barium zinc tin sulfide (BaZnSn$_{2}$S$_{6}$) in C2/c by r2SCAN+rVV10 shifted to the HSE06 gap => refractive index n (λ → ∞) 2.44, ε$_{inf}$ 5.93, index of refraction n for 589 nm light 2.63, birefringence in the long-wavelength limit 0.158, birefringence value (Δn) at λ = 589 nm 0.205, photon energy at which the direct absorption coefficient reaches 1 μm⁻¹ 2.54 eV
BGe$_{2}$Zr$_{6}$ in P$\bar{6}$2m by DFT (r2SCAN) => 4d orbital population per Zr atom (occupied states) 3.0, occupied Zr 4d band centre relative to E$_{F}$ -1.45 eV, 4s orbital population per Ge atom (occupied states) 1.3, occupied Ge 4s band centre relative to E$_{F}$ -8.63 eV, 4p orbital population per Ge atom (occupied states) 3.1, occupied Ge 4p band centre relative to E$_{F}$ -2.51 eV
STe$_{4}$Zn$_{5}$ in Imm2, S$_{\mathrm{Zn}}$ center, position 2a, x/a = 0, y/b = 0, z/c = 0 by DD-RSH-CAM (remark: further charges may be stable) => acceptor level (−1/0) above E$_{v}$ 1.37 eV, acceptor level (−1/0) below E$_{c}$ 0.99 eV, double acceptor level (−2/−1) above E$_{v}$ 1.42 eV, double acceptor level (−2/−1) below E$_{c}$ 0.94 eV
CaRh6SiP3 in P-6m2 by DFT (r2SCAN) => unscreened Drude ħω_p 3.07 eV, smallest principal value of unscreened ħω_p 2.88 eV, lowest-energy plasmon 20.03 eV, solar absorptance of an opaque sample 47 %, luminous transmittance of a 10 nm thick film 22 %, width of the hyperbolic region 0.00 eV
Y2AgGe3 in Fmmm by DFT (r2SCAN) => V/N 21 A^3/atom
YCu2As2 in P-3m1 by optB88-vdW => average DOS within approximately ±0.2 eV of the Fermi level 0.448 states/eV per atom
barium lanthanum tin nitride (BaLaSn$_{2}$N$_{3}$) in Cmcm by DFT (r2SCAN) => magnetization M 0.0 μ_B/atom
LaAu$_{2}$Li$_{2}$ intermetallic in I4/mmm, (001) in-plane biaxial strain of +0.8% by WC => calculated bandgap 0.0 eV